DFT results

Crystal & Symmetry & System & Theory & Remark & Result \\
\hline
BaGeF$_6$ (barium fluorogermanate) & R$\bar{3}$m & As on the Ge site, in the growth that favours it most & r2SCAN with HSE06 band edges & - & formation energy with Fermi level at valence band top (charge +1) -4.37 eV; formation energy with Fermi level at valence band top (charge 0) 1.06 eV; formation energy with Fermi level at valence band top (charge -1) 6.13 eV \\
Lu$_3$ScO$_6$ & R$\bar{3}$ & Cr on the Sc site, site 3a at 0 0 0, in the growth that favours it most & r2SCAN with HSE06 band edges & Its formation energy is below zero at every Fermi level, so either the crystal takes up this defect in bulk, or a competing phase that would limit it isn't listed & formation energy with Fermi level at valence band top (charge +3) -3.29 eV; formation energy with Fermi level at valence band top (charge +2) -3.07 eV; formation energy with Fermi level at valence band top (charge +1) -2.16 eV; formation energy with Fermi level at valence band top (charge 0) -0.22 eV; formation energy with Fermi level at valence band top (charge -1) 5.40 eV \\
zinc-blende gallium monoarsenide & F$\bar{4}$3m & vacant As site, in the growth that favours it most & r2SCAN with HSE06 band edges & - & formation energy with Fermi level at valence band top (charge +1) 2.10 eV; formation energy with Fermi level at valence band top (charge 0) 2.83 eV; formation energy with Fermi level at valence band top (charge -1) 3.73 eV; formation energy with Fermi level at valence band top (charge -2) 4.86 eV; formation energy with Fermi level at valence band top (charge -3) 5.67 eV \\
dolomite CaMg(CO3)2 & R-3 & Li on Ca's site, in the growth that favours it most & r2SCAN with HSE06 band edges & further charges may be stable & formation energy with Fermi level at valence band top (charge 0) 1.21 eV; formation energy with Fermi level at valence band top (charge -1) 3.25 eV \\
Zn$_4$P$_6$N$_{12}$S & I$\bar{4}$3m & N-on-S antisite, in equilibrium with the phases into which the crystal would decompose & r2SCAN with HSE06 band edges & - & formation energy with Fermi level at valence band top (charge 0) 3.60 eV; formation energy with Fermi level at valence band top (charge -1) 4.95 eV \\
In$_4$Se$_3$ (tetraindium triselenide) & Pnnm & H in an interstitial position, in the growth that favours it most & r2SCAN+rVV10 with HSE06 band edges & - & formation energy with Fermi level at valence band top (charge +1) 0.75 eV; formation energy with Fermi level at valence band top (charge 0) 1.34 eV; formation energy with Fermi level at valence band top (charge -1) 2.23 eV \\
Mg3Te2Se & Cc & F on Se's site, in the growth that favours it most & r2SCAN+rVV10 with HSE06 band edges & - & formation energy with Fermi level at valence band top (charge +1) -0.25 eV; formation energy with Fermi level at valence band top (charge 0) 2.07 eV; formation energy with Fermi level at valence band top (charge -1) 4.61 eV \\
CuCdAlTe$_3$ & Cm & Al-on-Cu antisite, in the growth that favours it most & r2SCAN+rVV10 with HSE06 band edges & - & formation energy with Fermi level at valence band top (charge +2) 0.23 eV; formation energy with Fermi level at valence band top (charge 0) 2.42 eV; formation energy with Fermi level at valence band top (charge -1) 4.49 eV; formation energy with Fermi level at valence band top (charge -2) 5.93 eV \\